Simulation summary

compound & symmetry & system & functional & lowest optical phonon frequency at Γ (imaginary shown as negative) [cm^-1] \\
\hline
orthorhombic GaLiSSe & No. 24 & -3% biaxial strain in the (010) plane, other dimensions held & r2SCAN & 88.36 \\
tetragonal Ga3NSb2 & No. 119 & - & HSE06 & 34.55 \\